Crystal, Symmetry, Case, Method, Remark, Result
rhombohedral magnesium zinc iridium oxide (Mg2ZnIrO6), R3, -, hybrid DFT (HSE06), -, theoretical lowest direct bandgap 2.00 eV
Y2SbO2, I4/mmm, -, DFT-LDA, -, lowest optical phonon frequency at Γ (imaginary shown as negative) 74.64 cm-1
cubic intermetallic Sc2PdAu, Fm-3m, -, DFT (r2SCAN), -, N(EF) including spin-orbit coupling 0.60 per eV per atom
orthorhombic intermetallic LaRhCu, Imma, -, DFT (r2SCAN), -, electric field gradient Vzz at La 4.57 ×10²¹ V/m²; quadrupole asymmetry parameter for lanthanum 0.46; magnitude of the La quadrupole coupling constant 22.8 MHz; La NQR frequency ν_NQR (highest line) 4.77 MHz; electric field gradient Vzz at Rh -12.5 ×10²¹ V/m²; quadrupole asymmetry parameter for rhodium 0.90
orthorhombic SiBi3O7, C2221, -, DFT (r2SCAN), -, theoretical band-gap energy 0.00 eV
E-phase TiNiSi, -, electrons as charge carriers, r²SCAN with spin–orbit coupling, "The undoped crystal's own electrons and holes change the coefficient by 10 μV/K or more up to 10²⁰ per cm³ at 300 K, up to 10²¹ at 600 K and up to 10²¹ at 900 K, and the second set's often at heavier doping and lower temperature too. Those values hang on the overlap, and on giving electrons and holes the same relaxation time. HSE06 gives these bands no gap", 300 K Seebeck coefficient when doped to 1e+18 carriers per cubic centimeter -26 μV K⁻¹; 300 K Seebeck coefficient when doped to 1e+19 carriers per cubic centimeter -26 μV K⁻¹; 300 K Seebeck coefficient when doped to 1e+20 carriers per cubic centimeter -30 μV K⁻¹; 300 K Seebeck coefficient when doped to 1e+21 carriers per cubic centimeter -43 μV K⁻¹
tetragonal lanthanum zinc antimonide (La2ZnSb4), P-4m2, -, r²SCAN+rVV10, -, theoretical band-gap energy 0.00 eV
cubic nickel iron oxide (Ni2FeO4), Fd-3m, -, r²SCAN+U, -, quadrupole asymmetry parameter for oxygen 0.00; magnitude of the O quadrupole coupling constant 0.120 MHz; O NQR frequency ν_NQR (highest line) 0.036 MHz
orthorhombic barium aluminum oxide (BaAl4O7), Pmn21, "Vac(Al), 4b site (0.25, 0.18, 0.47), under growth conditions most favorable to the defect", r²SCAN with HSE06 band edges, further charges may be stable, defect formation energy at the valence band maximum (q = +2) 2.15 eV; defect formation energy at the valence band maximum (q = +1) 3.01 eV; defect formation energy at the valence band maximum (q = 0) 4.95 eV; defect formation energy at the valence band maximum (q = -1) 7.09 eV; defect formation energy at the valence band maximum (q = -2) 10.11 eV; defect formation energy at the valence band maximum (q = -3) 12.84 eV
tetragonal barium scandium bismuth phosphide (Ba2Sc2Bi2P), I4/mmm, -, r²SCAN+rVV10, -, ħω_p 2.03 eV; rms band velocity at the Fermi level 2.32 ×10⁵ m/s; λ × ρ0 33.5 ×10⁻¹⁶ Ω m²; plasma frequency along the direction where it is lowest 1.29 eV; maximum Drude plasma frequency 2.31 eV; figure of merit ρλ along the optimal transport axis 27.6 ×10⁻¹⁶ Ω m²
Fe4CoGa, P4/mmm, -, DFT (r2SCAN), -, imaginary dielectric function ε2 (interband only) at 0.5 eV 51; imaginary dielectric function ε2 (interband only) at 0.75 eV 46; imaginary dielectric function ε2 (interband only) at 1 eV 28; imaginary dielectric function ε2 (interband only) at 1.25 eV 23; imaginary dielectric function ε2 (interband only) at 1.5 eV 23; imaginary dielectric function ε2 (interband only) at 2 eV 18
rhombohedral thallium(III) oxide (Tl2O3), R-3c, -, DFT (r2SCAN), -, nearest-neighbour bond length d(Tl–O) 2.21 Å